DFT results

Q: What does r²SCAN give for V4WIr5 in P4/mmm?
A: The cell volume V (10 atoms) is 139.6 Å³.